* rhombohedral Li2Ta4O11 (R-3c): an optimally tuned hybrid (PBE-based, with a spin-orbit correction) calculated lowest direct band gap minus fundamental band gap from the optimally tuned hybrid 0.24 eV
* tetragonal K3O(NO2) (I4cm): an optimally tuned hybrid (PBE-based) calculated lowest direct band gap minus fundamental band gap from the optimally tuned hybrid 0.08 eV, tuned short-range exact-exchange admixture 29.6 %, spread of the Wannier function used for tuning 1.40 Å²